- Cs3Bi2V3O12 in P63: r2SCAN calculated density 4.85 g cm⁻³, energy relative to competing phases 39 meV per atom, cohesive energy of the solid 4.95 eV per atom
- SrAgZn<sub>11</sub> in C2/m: r2SCAN density of states at the Fermi level 0.33 per eV per atom
- rhombohedral RbHoS<sub>2</sub>(10-14) deposited on tetragonal copper indium diselenide (110): r2SCAN+rVV10 with HSE06 band edges (remark: 4f levels left out) valence band lineup (film measured from the substrate) -1.10 eV, conduction band lineup (film measured from the substrate) 1.31 eV
- SrSc2(SeO3)4 in P-1, O vacancy, site 2i at 0.15 0.65 0.9: HSE06 charge-state transition level (2+/+) referenced to the VBM 2.03 eV, charge-state transition level (2+/+) under the CBM 3.60 eV, charge-state transition level (+/0) referenced to the VBM 2.54 eV, charge-state transition level (+/0) under the CBM 3.09 eV
- PbLa<sub>2</sub>Br<sub>8</sub> in C2/m: r2SCAN+rVV10 atomic volume 32.8 Å³ per atom
- Rb<sub>3</sub>Ta<sub>2</sub>AsS<sub>11</sub> in Cc: vdW-DF3-opt2 E<sub>form</sub> -0.91 eV per atom
- WFe<sub>2</sub>Ni in I-4m2: r2SCAN atomic volume 12.1 Å³ per atom
- V<sub>2</sub>(PO<sub>4</sub>)(P<sub>2</sub>O<sub>7</sub>) in P-1: r2SCAN+U net spin moment 0.19 Bohr magnetons per atom
- B1 lithium fluoride (100) deposited on cubic indium phosphide (110): r2SCAN+rVV10 with HSE06 band edges valence band lineup (film measured from the substrate) -5.00 eV, conduction band lineup (film measured from the substrate) 5.46 eV
- MoRu2 in C2/m: r2SCAN calculated density 11.62 g cm⁻³, energy relative to competing phases 53 meV per atom, cohesive energy of the solid 6.07 eV per atom, DOS at E<sub>F</sub> 0.75 per eV per atom
- NbGaSb in P4/nmm: r2SCAN worst-axis resistivity scaling figure of merit ρ<sub>0</sub> × λ 52.0 ×10⁻¹⁶ Ω m²
- ZrFe<sub>4</sub>Pd in F-43m: r2SCAN + SOC m<sub>orb</sub>(Zr) for M ∥ a -0.016 Bohr magnetons, m<sub>orb</sub>(Fe) for M ∥ a 0.041 Bohr magnetons, m<sub>orb</sub>(Pd) for M ∥ a 0.047 Bohr magnetons
- Si7C in I-42m, at 10 GPa: PBEsol atomic volume 15.8 Å³ per atom
- Sc<sub>2</sub>Zn<sub>3</sub>In in Fmmm: r2SCAN single-crystal elastic constant C11 115 GPa, single-crystal elastic constant C12 46.1 GPa, single-crystal elastic constant C13 51.0 GPa, single-crystal elastic constant C22 181 GPa, single-crystal elastic constant C23 42.2 GPa, single-crystal elastic constant C33 173 GPa
- Ti2VAl3 in Cmmm, (010) surface, ending in TiAl over VAl: r2SCAN surface energy 1.71 J/m2
- Zr<sub>2</sub>PtPdAl<sub>2</sub> in P-6m2: HSE06 (remark: doubtful: it includes the strain energy of another functional's geometry) E<sub>form</sub> -0.95 eV per atom
- Ca<sub>3</sub>Au<sub>2</sub>Bi<sub>2</sub> in Immm: r2SCAN+rVV10 calculated density 7.86 g cm⁻³, energy relative to competing phases 98 meV per atom, cohesive energy of the solid 3.54 eV per atom, DOS at E<sub>F</sub> 0.39 per eV per atom
- C26H18F8N4O8 in P-1: r2SCAN+rVV10 VB1–VB2 splitting 0.13 eV
- Rb<sub>2</sub>CuCl<sub>4</sub>·2H<sub>2</sub>O in P4<sub>2</sub>/mnm: r2SCAN+U T<sub>C</sub> 1.8 K, mean-field estimate of the ordering temperature 2.3 K, Curie-Weiss temperature θ<sub>CW</sub> 2.3 K, magnon band width 2.2 meV, spin-wave exchange stiffness D 9.0 meV Å², A<sub>exch</sub> 0.02 pJ/m; vs experiment: Curie temperature 1.02 K (single crystal, magnetic susceptibility)
- Mo(SO4)2 in P-1: r2SCAN+U+rVV10 net spin moment 0.18 Bohr magnetons per atom
- SrOsO<sub>3</sub> in C2/m: HSE06 computed direct band gap 2.35 eV
- gold(111) coating on potassium chloride (110) (rock salt structure): r2SCAN+rVV10 with HSE06 band edges n-type barrier height 3.59 eV
- Y2TeSe in R3m: HSE06 computed bandgap energy 0.00 eV
- Ca<sub>2</sub>FeNi<sub>3</sub>P<sub>4</sub> in P-4m2: r2SCAN (remark: metallic, and in good metals electrons carry most of the heat) ratio of bulk modulus to shear modulus 1.96, speed of sound (longitudinal) 6.22 km/s, transverse speed of sound 3.42 km/s, v<sub>m</sub> 3.82 km/s, characteristic Debye temperature Θ 465 K, minimum lattice thermal conductivity 1.2 W m-1 K-1